First-principles data

| formula | space group | functional | result |
|---|---|---|---|
| orthorhombic Ba₇Sn₃O₂ | Cmmm | r2SCAN meta-GGA | unit cell volume 804.7 Å³; number of atoms in the cell 24 |
| TaNF2 | P4/nmm | r2SCAN+rVV10 | cell volume V 91.76 Å³; number of atoms in the cell 8 |
| monoclinic SnGe₂Pb₂ | Cm | PET-MAD-S 1.6 (machine-learned potential) | cell volume 645.3 Å³; number of atoms in the cell 20 |
| trigonal Pb₅Se₄Te | P-3m1 | PET-OMat-S (machine-learned potential) | volume of the unit cell (20 atoms) 765.0 Å³; volume per atom 38.25 Å³ |
| orthorhombic GaAl₅P₃As₃ | Pmm2 | PET-OMAD-S (machine-learned potential) | unit-cell volume 259.2 Å³; number of atoms in the cell 12 |
| monoclinic Mg₂Ni₂Si₃ | C2/m | PET-OMAD-S (machine-learned potential) | conventional cell volume (14 atoms) 194.6 Å³ |
| tetragonal TiMoN | I4₁md | GGA-PBE | unit-cell volume (12 atoms) 146.1 Å³ |
| Cd3HgSe2Te2 | Pmm2 | Stillinger-Weber (force field) | volume of the conventional unit cell 246.1 Å³; number of formula units Z 1 |